Computed values

- Zn3CdIn2P2N8 (P1): r2SCAN volume of the unit cell 191.4 Å³, number of formula units Z 1, volume per atom 11.97 Å³
- InSn (Pm-3m): PET-MAD-S 1.6 (machine-learned potential) volume of the unit cell (Z = 1) 52.71 Å³